Calculated properties

According to r2SCAN+rVV10, lithium scandium neptunium telluride (Li4Sc3NpTe8) (#166) has a cell volume (hexagonal axes, 48 atoms) of 1286 Å³.
At the HSE06 level, thulium copper molybdenum oxide (TmCuMo2O8) (#13) shows a cell volume V (24 atoms) of 289.2 Å³ and a volume per atom of 12.05 Å³.
At the r2SCAN+rVV10 level, YAl3S6 (R-3m) shows a cell volume V (hexagonal axes) of 609.6 Å³ and a number of formula units Z of 3.
At the HSE06 level, BaSrLaAlS5 (#46) shows a unit cell volume (Z = 4) of 882.0 Å³ and a volume per atom of 24.50 Å³.
According to MACE-MPA-0 (machine-learned potential), Gd2HfN2S2 (#139) has a unit-cell volume of 240.4 Å³, a number of atoms in the cell of 14 and a volume per atom of 17.17 Å³.
According to HSE06, Ba2Mg2P2O (I4/mmm) has a unit cell volume of 312.1 Å³ and a number of atoms in the cell of 14.
According to HSE06+D3, tin scandium telluride (SnSc6Te10) (#166) has a volume of the conventional unit cell (hexagonal axes) of 1555 Å³ and a number of formula units Z of 3.
According to r²SCAN, sodium lanthanum indium selenide (NaLa3In2Se8) (#36) has a volume of the conventional unit cell of 1507 Å³, a number of formula units Z of 4 and a volume per atom of 26.91 Å³.
At the r²SCAN level, hafnium tungsten antimonide (Hf2WSb) (#123) shows a volume of the unit cell (Z = 1) of 79.19 Å³.
At the r²SCAN level, Sr5W3O14 (Aea2) shows a cell volume (Z = 4) of 1263 Å³.
According to r²SCAN, RbBe4P3 (P4/mmm) has a unit cell volume (8 atoms) of 130.4 Å³ and a volume per atom of 16.30 Å³.
According to PBEsol, Ta3NbC4 (Pm-3m) has a conventional cell volume of 87.79 Å³ and a number of atoms in the cell of 8.
At the PBE level, Hf2GeTiO8 (#115) shows a cell volume V (Z = 1) of 130.0 Å³ and a volume per atom of 10.83 Å³.
According to HSE06, rubidium sodium cobalt hydride (Rb2NaCoH6) (#164) has a unit cell volume (10 atoms) of 167.8 Å³.
According to r2SCAN+rVV10, C12H17N4O6P (Pmn21) has a cell volume V (Z = 2) of 709.6 Å³.
According to PET-MAD-S 1.6 (machine-learned potential), Ag2AsSe3 (#44) has a unit cell volume of 309.2 Å³, a number of atoms in the cell of 12 and a volume per atom of 25.76 Å³.
At the r²SCAN level, SnSi4C5 (#119) shows a unit cell volume of 226.8 Å³ and a number of formula units Z of 2.
At the optPBE-vdW level, the In-Ga-Sn compound InGaSn2 (#123) shows a volume of the conventional unit cell of 106.2 Å³ and a number of atoms in the cell of 4.
According to PET-MAD-S 1.6 (machine-learned potential), indium aluminum selenide (InAlSe2) (#2) has a unit cell volume of 224.0 Å³ and a number of formula units Z of 2.
At the r2SCAN+SOC level, A15 V3Ir (Pm-3n) shows a cell volume of 107.5 Å³, a number of atoms in the cell of 8 and a volume per atom of 13.44 Å³.
At the PET-MAD-S 1.6 (machine-learned potential) level, the Sc-In-Ga compound Sc4InGa (#38) shows a unit-cell volume of 260.5 Å³ and a number of formula units Z of 2.
According to r2SCAN+U, YMn2AsF4 (#25) has a conventional cell volume (8 atoms) of 144.2 Å³ and a volume per atom of 18.02 Å³.
At the r2SCAN+rVV10 level, CdGa2Al2SiSb6 (#122) shows a conventional cell volume of 1399 Å³ and a number of atoms in the cell of 48.
At the PBEsol level, B2 AlRu shows a unit cell volume of 26.48 Å³, a number of formula units Z of 1 and a volume per atom of 13.24 Å³.